DFT results

Compound  Symmetry  System  Method  Remark  Result
Ga2InN3  Cmc2_1  -  BSE on r2SCAN  -  linear dichroism at the N 1s absorption edge 1.08 Mb; Bethe-Salpeter exciton binding energy Eb of the first N 1s absorption peak -3.7 eV
Ag5CsCl8  P-1  -  r2SCAN+rVV10  -  E_hull 39 meV per atom; cohesive energy of the solid 2.83 eV atom⁻¹; volumetric mass density 4.67 g/cm^3
In2Au3Pd3  Pmmm  -  PBEsol  doubtful: the k-mesh, or the interpolation on it, may be too coarse  density of states N(E) averaged over approximately EF ± 0.2 eV 0.372 states/eV per atom
CdLiCs2Br5  Cmc2_1  -  r2SCAN+rVV10  -  mean Cs Bader volume 37.9 Å^3; mean Li Bader volume 3.9 Å^3; mean Cd Bader volume 17.7 Å^3; mean Br Bader volume 41.4 Å^3
InSr4(100)  P2_1/c  -  RPBE  -  RPBE-calculated nitrogen adsorption energy ΔE_N* -1.22 eV
Os3Ag gate on a-Al2O3  -  -  r2SCAN  a learned potential made the glass  Φm of the separated electrode 4.064 eV; rigid work of separation 0.917 J/m²
Nb3TiS4Se4  P3m1  external pressure of 4.5 GPa  r2SCAN+D3(BJ)  -  relative volume change -7.998 %
Al3Zr5P  P6_3/mcm  -  r2SCAN  -  bare Drude plasma energy 2.64 eV; smallest principal Drude plasma energy ħω_p 2.06 eV; position of the lowest plasmon resonance 16.68 eV; plasmonic FOM (−Re ε/Im ε) at 633 nm 0.00; solar absorptance of an opaque sample 45 %; VLT (10 nm film) 26 %
Na12HfO6  R-3  -  r2SCAN  -  spectral width of the transparent region above the lowest plasmon frequency 0.00 eV; spectral width of the hyperbolic region 0.00 eV; chroma in the L*a*b* color space 24; lightness L* 52; CIE a* -18; b* component in CIE L*a*b* color space 16
La2NSe  R-3m  -  r2SCAN  -  electronic DOS at the Fermi energy 0.45 per eV per atom
GaPdTa6  Pm-3  -  r2SCAN  -  formation energy per atom -0.13 eV atom⁻¹
ZnBa8  Fmmm  -  r2SCAN  -  closest Ba–Zn contact distance 3.54 Å; smallest barium–barium separation d_min 3.81 Å
Ga2CuAgO4  P-6m2  -  PBEsol  -  electron effective mass 0.42 m_0
SrB2Se6  Cmce  -  HSE06  -  calculated Eg (direct) 2.53 eV; calculated fundamental gap including spin–orbit effects 2.34 eV
amorphous Hf61Zr21La18 oxide  -  -  r2SCAN  a learned potential made the glass  static dielectric constant ε0 22.420
ordered TiGe0.5Si1.5  Pmmn  dilute Ga dopant  r2SCAN  it replaces Ge  ΔH_soln (at solute saturation) -0.25 eV; volume change of the host lattice -0.3 Å³ per solute atom